First-principles data

| compound | symmetry | theory | Rashba coefficient of the conduction edge in HSE06 [eV Å] | share of the conduction edge's spins on one axis in HSE06 [%] | overall share of the conduction edge's spins on one axis in HSE06 [%] | valley splitting of the valence edge in HSE06 [meV] | excess of the least direct gap over the band gap with spin-orbit coupling in HSE06 [eV] |
|---|---|---|---|---|---|---|---|
| Ga3PTe3 | C2221 | HSE06 with spin-orbit coupling | 1.21 | 100 | 100 | 0.000 | 0.01 |